We ran r2SCAN on CaP3 (calcium triphosphide) (P-1) and found that its mean vibrational frequency is 253 cm-1, its Debye temperature Θ_D based on the mean phonon frequency ⟨ω⟩ is 485 K, its maximum phonon gap is 54 cm-1, its phonon zero-point energy E_ZP is 47.0 meV atom⁻¹ and its specific heat at constant volume at 298 K is 0.651 J/(g K).
When MgNiRh2 (I-4m2) is calculated with r2SCAN, the ⟨q_Bader⟩(Mg) is 1.60 e, the ⟨q_Bader⟩(Ni) is -0.23 e and the ⟨q_Bader⟩(Rh) is -0.68 e.
When PrNiB2 (Amm2) is calculated with PBEsol, the density of states within about 0.4 eV of the Fermi energy is 1.806 states/eV per atom and the maximum spin magnetic moment on a single atom is 1.732 Bohr magnetons.
When Cu3SiO4 (I-42m) is calculated with r2SCAN, the CIELAB lightness is 30 and the CIE 1976 a* coordinate is 2.